Computed values

r2SCAN meta-GGA run on SrPt2As2 (P21/c) finished: ρ_calc = 10.41 g/cm3, E_compound − E_competing phases = 65 meV/atom, E_coh per atom = 4.63 eV/atom, DOS at EF = 0.56 per eV per atom
r2SCAN meta-GGA run on Na2BeSiSe4 (C2) finished: ρ_calc = 3.55 g/cm3, E_compound − E_competing phases = 26 meV/atom, E_coh per atom = 3.56 eV/atom
r2SCAN meta-GGA run on Cu2GeO5 (P1) finished: ρ_calc = 4.62 g/cm3, E_compound − E_competing phases = 53 meV/atom, E_coh per atom = 4.25 eV/atom, DOS at EF = 0.03 per eV per atom
r2SCAN meta-GGA run on SrCu2As2 (I4/mmm) finished: ρ_calc = 6.38 g/cm3, E_compound − E_competing phases = 11 meV/atom, E_coh per atom = 3.66 eV/atom, DOS at EF = 0.35 per eV per atom
r2SCAN+rVV10 run on amorphous tin indium oxide (Sn0.73In0.27O1.865) (remark: a learned potential made the glass) finished: volumetric mass density = 6.750 g/cm3, Young's modulus (Y) = 124.051 GPa, average cation CN = 5.901, mean nearest-neighbour bond distance = 2.097 Å, per-atom formation energy = -1.759 eV/atom
r2SCAN meta-GGA run on La5Cu4GaAl15 (I4) finished: ρ_calc = 4.78 g/cm3, E_compound − E_competing phases = -13 meV/atom, E_coh per atom = 4.20 eV/atom, DOS at EF = 0.19 per eV per atom
r2SCAN meta-GGA run on Ba2BN2I (R-3m) finished: ρ_calc = 4.472 g/cm3, average distance from each atom to its closest neighbor = 2.180 Å, a = 4.435 Å, lattice parameter c = 28.81 Å, average distance from the I site to its 6 nearest neighbors = 3.665 Å
r2SCAN meta-GGA run on TlCuThSe3 (Cmcm) finished: ρ_calc = 7.33 g/cm3, E_compound − E_competing phases = -36 meV/atom, E_coh per atom = 4.49 eV/atom
r2SCAN meta-GGA run on GaGe3N5 (P63/m) finished: ρ_calc = 5.49 g/cm3, E_compound − E_competing phases = 81 meV/atom, E_coh per atom = 4.46 eV/atom
r2SCAN meta-GGA run on amorphous Co–Ta–P (57 at.% Co, 18 at.% Ta and 25 at.% P) (remark: a learned potential made the glass) finished: density d = 10.2 g/cm3
r2SCAN meta-GGA run on CuGa5Se8 (P-42m) finished: ρ_calc = 5.18 g/cm3, E_compound − E_competing phases = 2 meV/atom, E_coh per atom = 3.40 eV/atom
r2SCAN meta-GGA run on Sr3MgO4 (Amm2) finished: ρ_calc = 4.51 g/cm3, E_compound − E_competing phases = 183 meV/atom, E_coh per atom = 5.10 eV/atom